Calculated properties

Crystal & Space group & Case & Method & Remark & Result \\
\hline
TmZnSn$_{2}$ & P4/nmm, tetragonal & - & r²SCAN, for the best-conducting or the mean polarisation & above a zero of ε1 at 1.57 eV that is too damped to count & lowest plasmon energy ħω_p (highest-conductivity or averaged polarization) 14.21 eV \\
glassy S$_{83}$Te$_{9}$Ge$_{8}$ & - & - & r²SCAN+rVV10 & a learned potential made the glass & dielectric constant (electronic part) 5.62; static relative permittivity 7.59 \\
AlB2-type YSi$_{2}$ & - & +1.2% uniaxial strain along [1-100] & HSE06 & - & DOS near E$_{F}$ (about ±0.2 eV) 0.546 states/eV per atom; mean Fermi velocity ⟨v$_{F}$⟩ 6.973 10⁵ m/s; uniaxial stress (tension positive) -2.603 GPa \\
CuF$_{2}$·2H$_{2}$O & C2/m, monoclinic & - & r²SCAN+rVV10 shifted to the HSE06 gap & - & photon energy hν at the 1 per micron onset of direct absorption 5.30 eV; calculated absorption threshold measured from the band-gap energy 0.03 eV; photon energy hν at the 10 per micron onset of direct absorption 5.90 eV; direct optical absorption coefficient α at λ = 589 nm 0.00 per μm; maximum theoretical PV efficiency for a 0.5-micrometer-thick absorber (direct absorption only) 0.0 % \\
BaCaPt$_{2}$Ga$_{4}$ & Amm2, orthorhombic & - & r2SCAN & - & N(E$_{F}$) with SOC 0.41 per eV per atom \\
beta-Si$_{3}$N$_{4}$ & P6$_{3}$/m, hexagonal & O in an interstitial position adjacent to Mg at the Si position & PBE0 & Mg_Si–O_i(0) can rearrange into a lower defect; Mg_Si–O_i can rearrange into a lower defect & (0/−) defect level above the top of the valence band 1.24 eV \\
β-NaFeO2-type MgSnN$_{2}$ & - & at 600 K & r2SCAN & - & upper cut-off frequency enclosing 50% of the integrated spectral thermal conductivity κ(ω) for 100 nm grains 90 cm^-1; upper cut-off frequency enclosing 90% of the integrated spectral thermal conductivity κ(ω) for 100 nm grains 239 cm^-1 \\
FrH2AsO4 & Fdd2 & - & r2SCAN & - & H 1s PDOS per atom integrated over occupied states 0.3; occupied H 1s band center relative to the valence band maximum -6.38 eV; As 4s PDOS per atom integrated over occupied states 0.6; occupied As 4s band center relative to the valence band maximum -8.33 eV; As 4p PDOS per atom integrated over occupied states 1.2; occupied As 4p band center relative to the valence band maximum -4.24 eV \\
AcN2 & C2/c & - & r2SCAN & - & shortest N–N bond length 1.31 Å; distance between the nearest actinium and nitrogen atoms 2.47 Å \\
KAg$_{2}$HfF$_{8}$ & P$\bar{1}$, triclinic & - & r2SCAN & - & electron effective mass 30.00 mₑ \\
Pd6Ag2P & Fm-3m & - & r2SCAN & - & Drude plasma energy ħΩ_p 4.26 eV; root mean square (RMS) electron velocity on the Fermi surface 5.64 ×10⁵ m/s; ρλ 15.9 ×10⁻¹⁶ Ω m² \\
PbYCuSe$_{2}$S & Cmcm, orthorhombic & - & r²SCAN shifted to the HSE06 gap & - & calculated absorption threshold measured from the band-gap energy 0.18 eV; photon energy hν at the 10 per micron onset of direct absorption 2.96 eV; direct optical absorption coefficient α at λ = 589 nm 0.00 per μm; maximum theoretical PV efficiency for a 0.5-micrometer-thick absorber (direct absorption only) 11.0 % \\
Cr$_{3}$C$_{2}$(001) [Pnma]/CdF$_{2}$(111) [Fm$\bar{3}$m] & - & - & r²SCAN+rVV10 with HSE06 band edges & this method failed a lab check: a barrier's change between two metals on one substrate & electron injection barrier 0.216 eV; hole injection barrier 5.01 eV \\
HfAt$_{2}$O$_{7}$ & Cmcm, orthorhombic & - & r2SCAN & - & volume per atom 15.8 A^3/atom \\
C$_{10}$H$_{6}$S$_{2}$ & P$\bar{1}$, triclinic & - & r²SCAN+D3(BJ) & - & calculated direct gap E$_{g}$,dir 2.613 eV \\
CaSb3O4Br3 & I4mm & - & r²SCAN+rVV10 & - & E$_{hull}$ 36 meV per atom; cohesive energy of the solid 3.99 eV/atom; density ρ 5.60 g cm⁻³; E$_{form}$ (SOC) -1.574 eV/atom \\
GaAlVF$_{6}$ & P312, trigonal & at 300 K & r²SCAN+U & - & force from third-order IFCs as % of that from second-order IFCs at classical thermal displacements 18; four-phonon share of heat-carrying phonon scattering in per cent 28; wave-like tunneling share of κ$_{L}$ in percent 19 \\
Na$_{3}$GaSe$_{3}$ & P2$_{1}$/c, monoclinic & - & r²SCAN+rVV10 & - & DOS effective mass m$_{d}$* of the conduction band 0.25 mₑ; effective density of states in the conduction band at 300 K 3.2e+18 per cm³; splitting between the lowest and second-lowest conduction bands 0.61 eV; effective mass (holes) 2.5 mₑ; hole density-of-states effective mass 3.7 mₑ; valence-band effective DOS at 300 K 1.8e+20 per cm³ \\
Ba$_{2}$OHI & P$\bar{1}$, triclinic & P-1 order with 57% unlike pairs & MACE-MPA-0 (machine-learned potential) & - & bulk elastic modulus 20 GPa \\
Mg4SeTe3 & Pmn21 & - & PET-OMat-S (machine-learned potential) & - & max. Γ phonon freq. (computed cell) 277.3 cm^-1 \\
CsK(OH)I & P21/m & - & r²SCAN+rVV10 & - & principal EFG component V$_{zz}$ at the Cs site 6.24 ×10²¹ V/m²; cesium electric field gradient (EFG) asymmetry parameter 0.41; modulus of the cesium nuclear quadrupole coupling e²Qq/h 0.518 MHz; highest pure quadrupole resonance frequency of cesium 0.109 MHz; principal EFG component V$_{zz}$ at the K site 1.25 ×10²¹ V/m²; potassium electric field gradient (EFG) asymmetry parameter 0.02 \\
Tl$_{3}$Re$_{2}$NBr$_{10}$ & I4/mmm, tetragonal & - & r²SCAN+rVV10 & - & average net Bader charge per Tl atom 0.75 e; average net Bader charge per Re atom 1.74 e; average net Bader charge per N atom -0.90 e; average net Bader charge per Br atom -0.48 e \\
La4Si2O7Se3 & I41/amd & F on Se's site, site 4a at 0 0.75 0.12 & HSE06 & - & (+/0) defect level above the top of the valence band 3.23 eV; (+/0) defect level below the bottom of the conduction band 0.10 eV \\
Ba$_{2}$SrS$_{3}$ & Immm, orthorhombic & n-type conduction & r²SCAN with spin–orbit coupling & - & (PF/τ)_max (300 K) 10 ×10¹⁰ W/(m K² s); (PF/τ)_max (600 K) 28 ×10¹⁰ W/(m K² s); (PF/τ)_max (900 K) 49 ×10¹⁰ W/(m K² s) \\